Computed values

Task: estimate the DFT-r2SCAN result for K3HoSi2O7 (space group P63/mcm).
Answer: mean on site force constant (K) 44 N/m, mean on site force constant (Ho) 272 N/m, mean on site force constant (Si) 745 N/m and mean on site force constant (O) 282 N/m

Q: What does DFT-r2SCAN give for KIn(TeO3)2 (space group Pnma, #62)?
A: The mean on site force constant (K) is 42 N/m, the mean on site force constant (In) is 249 N/m, the mean on site force constant (Te) is 512 N/m and the mean on site force constant (O) is 210 N/m.

Task: estimate the r2SCAN+rVV10 result for Ba2LuInSe5 (space group Cmc2_1, #36).
Answer: mean on site force constant (Ba) 70 N/m, mean on site force constant (Lu) 115 N/m, mean on site force constant (In) 142 N/m and mean on site force constant (Se) 92 N/m

Q: What does DFT-r2SCAN give for CuGaCl4 (space group P-42c, #112)?
A: The mean on site force constant (Cu) is 44 N/m, the mean on site force constant (Ga) is 227 N/m and the mean on site force constant (Cl) is 95 N/m.

Q: What does r2SCAN+U give for garnet-type Na3Li3Fe2F12?
A: The mean on site force constant (Na) is 43 N/m, the mean on site force constant (Li) is 92 N/m, the mean on site force constant (Fe) is 358 N/m and the mean on site force constant (F) is 111 N/m.

Task: estimate the r2SCAN+rVV10 result for MgTe (space group P6_3/m, #176).
Answer: mean on site force constant (Mg) 79 N/m and mean on site force constant (Te) 89 N/m

Q: What does DFT-r2SCAN give for BaAg2SiSeS3 (space group Cm, #8)?
A: The mean on site force constant (Ag) is 39 N/m, the mean on site force constant (Ba) is 57 N/m, the mean on site force constant (Si) is 284 N/m, the mean on site force constant (Se) is 125 N/m and the mean on site force constant (S) is 132 N/m.

Task: estimate the DFT-r2SCAN result for MgHgZn2S4 (space group I-42m, #121).
Answer: mean on site force constant (Mg) 117 N/m, mean on site force constant (Hg) 77 N/m, mean on site force constant (Zn) 101 N/m and mean on site force constant (S) 137 N/m

Q: What does r2SCAN+U give for Li2CrF6 (space group P2_1/c, #14)?
A: The mean on site force constant (Li) is 49 N/m, the mean on site force constant (Cr) is 612 N/m and the mean on site force constant (F) is 144 N/m.

Task: estimate the DFT-r2SCAN result for Li2B10H10 (space group P6_422, #181).
Answer: mean on site force constant (Li) 32 N/m, mean on site force constant (B) 437 N/m and mean on site force constant (H) 151 N/m

Task: estimate the DFT-r2SCAN result for SrCa5S6 (space group C2/m).
Answer: mean on site force constant (Sr) 105 N/m, mean on site force constant (Ca) 85 N/m and mean on site force constant (S) 90 N/m

Q: What does r2SCAN+U give for 6H-Ba3FeIr2O9?
A: The mean on site force constant (Ba) is 88 N/m, the mean on site force constant (Fe) is 154 N/m, the mean on site force constant (Ir) is 602 N/m and the mean on site force constant (O) is 159 N/m.

Task: estimate the r2SCAN+U result for Ca2SnVO6 (space group P2_1/c, #14).
Answer: mean on site force constant (Ca) 128 N/m, mean on site force constant (Sn) 429 N/m, mean on site force constant (V) 343 N/m and mean on site force constant (O) 190 N/m

Task: estimate the r2SCAN+U result for CuCoGaF6 (space group P-31c).
Answer: mean on site force constant (Cu) 42 N/m, mean on site force constant (Co) 203 N/m, mean on site force constant (Ga) 349 N/m and mean on site force constant (F) 118 N/m

Task: estimate the DFT-r2SCAN result for HoMn6Sn6 (space group P6/mmm, #191).
Answer: mean on site force constant (Ho) 88 N/m, mean on site force constant (Mn) 99 N/m and mean on site force constant (Sn) 103 N/m